DFT results

| crystal | space group | case | method | result |
|---|---|---|---|---|
| NaBa2Ni3O6 | Fmmm | point defect Na_i^{0}, 24-atom cell | r2SCAN | largest shift of a host atom 1.964 Å |
| PbMoP2O8 | C2/c | - | r2SCAN+U shifted to the HSE06 gap | theoretical onset above band gap 0.02 eV; onset of direct absorption at 10 per μm 1.92 eV; efficiency of an ideal solar cell 0.5 μm thick by direct absorption 20.8 % |